Computed values

IrCuSrO6 (No. 5) by r²SCAN and HSE06 => highest electromechanical coupling k² in the thickness-shear mode 3.5 %, largest effective transverse piezoelectric coefficient of a clamped film 0.60 C m⁻², maximum energy harvesting figure of merit 3.0 GPa
AlBaSi5O2N7 (No. 1) by r2SCAN meta-GGA => highest electromechanical coupling k² in the thickness-shear mode 5.3 %, largest effective transverse piezoelectric coefficient of a clamped film 1.30 C m⁻², maximum energy harvesting figure of merit 13.3 GPa
ZnCu2SiTe2S2 (No. 42) by r2SCAN meta-GGA => highest electromechanical coupling k² in the thickness-shear mode 0.2 %, largest effective transverse piezoelectric coefficient of a clamped film 0.07 C m⁻², maximum energy harvesting figure of merit 0.05 GPa
GaGeSbSe (P3m1) by r²SCAN+rVV10 and r²SCAN => highest electromechanical coupling k² in the thickness-shear mode 2.6 %, largest effective transverse piezoelectric coefficient of a clamped film 0.42 C m⁻², maximum energy harvesting figure of merit 1.7 GPa